DFT results

## Cs₄(HSeO₄)₂(H₃AsO₄)(SeO₄) in P2₁
DFT-r2SCAN results
energy above the convex hull: 0.0 meV per atom
cohesion energy: 3.70 eV per atom
crystallographic density Dx: 3.73 g cm⁻³
experimental value: density = 3.782 g/cm³ (directly measured)

## C₂H₁₄B₂N₂ in P2₁/c
r²SCAN+rVV10 results
energy above the convex hull: 149 meV per atom
cohesion energy: 3.78 eV per atom
crystallographic density Dx: 0.93 g cm⁻³

## NaInOSe in Pmc2₁
DFT-r2SCAN results
energy above the convex hull: 74 meV per atom
cohesion energy: 3.58 eV per atom
crystallographic density Dx: 4.19 g cm⁻³

## Mg14MnFeO16 in P4/mmm
r²SCAN+U results
energy above the convex hull: 13 meV per atom
crystallographic density Dx: 3.87 g cm⁻³

## Cd₃MnBr₈ in R3̄m
r²SCAN+U+rVV10 results
energy above the convex hull: 3 meV per atom
crystallographic density Dx: 5.03 g cm⁻³

## LiO2 in Pbca
DFT-r2SCAN results
energy above the convex hull: 97 meV per atom
cohesion energy: 3.35 eV per atom
crystallographic density Dx: 2.29 g cm⁻³

## MnGa₂F₆ in C2/c
r²SCAN+U results
energy above the convex hull: 30 meV per atom
crystallographic density Dx: 3.81 g cm⁻³

## Cu₂TeS₃ in Cc
DFT-r2SCAN results
energy above the convex hull: 57 meV per atom
cohesion energy: 3.29 eV per atom
crystallographic density Dx: 4.82 g cm⁻³
SOC-corrected formation energy: -0.133 eV per atom

## SrTeS₃ in P2₁/m
r²SCAN+rVV10 results
energy above the convex hull: 109 meV per atom
cohesion energy: 3.66 eV per atom
crystallographic density Dx: 4.11 g cm⁻³
SOC-corrected formation energy: -0.917 eV per atom

## CsSrRhF₆ in Imma
DFT-r2SCAN results
energy above the convex hull: 22 meV per atom
cohesion energy: 4.39 eV per atom
crystallographic density Dx: 4.54 g cm⁻³

## Ba₈P₅I in I4̄
r²SCAN+rVV10 results
energy above the convex hull: 0.0 meV per atom
cohesion energy: 4.05 eV per atom
crystallographic density Dx: 4.79 g cm⁻³
SOC-corrected formation energy: -1.406 eV per atom
experimental value: Ba1.6PI0.2 (alloy, anti-Th3P4 type, I-43d): density = 4.7 g/cm³

## CoAuZn6 in C2/m
DFT-r2SCAN results
energy above the convex hull: 79 meV per atom
cohesion energy: 2.17 eV per atom
crystallographic density Dx: 9.48 g cm⁻³
SOC-corrected formation energy: -0.051 eV per atom

## Hg₃BrF in Imm2
r²SCAN+rVV10 results
energy above the convex hull: 103 meV per atom
cohesion energy: 1.56 eV per atom
crystallographic density Dx: 8.74 g cm⁻³
SOC-corrected formation energy: -0.629 eV per atom

## In₂ZrBr₄Cl₂ in C2/m
r²SCAN+rVV10 results
energy above the convex hull: 1 meV per atom
cohesion energy: 3.60 eV per atom
crystallographic density Dx: 4.37 g cm⁻³

## C₇H₅ClN₂O₃ in P2₁/c
r²SCAN+rVV10 results
energy above the convex hull: 408 meV per atom
cohesion energy: 4.94 eV per atom
crystallographic density Dx: 1.76 g cm⁻³

## C₁₃H₁₅NO in P1̄
r²SCAN+rVV10 results
energy above the convex hull: 104 meV per atom
cohesion energy: 4.92 eV per atom
crystallographic density Dx: 1.35 g cm⁻³

## Tl2CuHgBr6 in C2/m
r²SCAN+rVV10 results
energy above the convex hull: 27 meV per atom
cohesion energy: 2.51 eV per atom
crystallographic density Dx: 6.26 g cm⁻³
SOC-corrected formation energy: -0.620 eV per atom

## Cs₂SrU₂S₇ in I4/mmm
r²SCAN+rVV10 results
energy above the convex hull: 39 meV per atom
cohesion energy: 4.82 eV per atom
crystallographic density Dx: 4.75 g cm⁻³
SOC-corrected formation energy: -1.751 eV per atom

## potassium metaborate in R3̄c
DFT-r2SCAN results
energy above the convex hull: 0.0 meV per atom
cohesion energy: 5.65 eV per atom
crystallographic density Dx: 2.40 g cm⁻³
experimental value: density = 2.3 g/cm³ (298 K)

## BaZn₂P₂ in Pnma
DFT-r2SCAN results
energy above the convex hull: 0.0 meV per atom
cohesion energy: 3.19 eV per atom
crystallographic density Dx: 5.17 g cm⁻³

## ZnFe4F12 in C2/m
r²SCAN+U results
energy above the convex hull: 56 meV per atom
crystallographic density Dx: 3.83 g cm⁻³

## SrAgIrF6 in P-31c
DFT-r2SCAN results
energy above the convex hull: 76 meV per atom
cohesion energy: 4.22 eV per atom
crystallographic density Dx: 6.57 g cm⁻³
SOC-corrected formation energy: -2.339 eV per atom

## RbPaOCl₄ in C2/m
r²SCAN+rVV10 results
energy above the convex hull: 0.0 meV per atom
cohesion energy: 4.88 eV per atom
crystallographic density Dx: 4.19 g cm⁻³
SOC-corrected formation energy: -2.637 eV per atom

## Rb2MnCl4 in I4/mmm
r²SCAN+U+rVV10 results
energy above the convex hull: 0.0 meV per atom
crystallographic density Dx: 3.02 g cm⁻³
experimental value: density = 2.97 g/cm³ (K2NiF4 type, immersion)

## Cs2Be2AsP in Cm
r²SCAN+rVV10 results
energy above the convex hull: 1 meV per atom
cohesion energy: 3.26 eV per atom
crystallographic density Dx: 3.91 g cm⁻³

## C3H9N9O2 in P21
r²SCAN+rVV10 results
energy above the convex hull: 296 meV per atom
cohesion energy: 4.18 eV per atom
crystallographic density Dx: 1.71 g cm⁻³

## Rb₂AgMnS₄ in Fddd
r²SCAN+rVV10 results
energy above the convex hull: 95 meV per atom
cohesion energy: 3.41 eV per atom
crystallographic density Dx: 3.57 g cm⁻³

## Li2BaIrCl8 in P-1
r²SCAN+rVV10 results
energy above the convex hull: 61 meV per atom
cohesion energy: 3.66 eV per atom
crystallographic density Dx: 3.61 g cm⁻³
SOC-corrected formation energy: -1.705 eV per atom

## glaserite-type tripotassium sodium diselenate in P3̄m1
DFT-r2SCAN results
energy above the convex hull: 0.0 meV per atom
cohesion energy: 3.78 eV per atom
crystallographic density Dx: 3.20 g cm⁻³

## C₁₈H₁₄ClNO₃ in P2₁
r²SCAN+rVV10 results
energy above the convex hull: 234 meV per atom
cohesion energy: 5.21 eV per atom
crystallographic density Dx: 1.51 g cm⁻³

## Y₂NBrCl₂ in C2/m
r²SCAN+rVV10 results
energy above the convex hull: 21 meV per atom
cohesion energy: 5.31 eV per atom
crystallographic density Dx: 3.91 g cm⁻³

## BiMnO(PO₄) in P2₁/c
r²SCAN+U results
energy above the convex hull: 0.0 meV per atom
crystallographic density Dx: 5.77 g cm⁻³
SOC-corrected formation energy: -2.120 eV per atom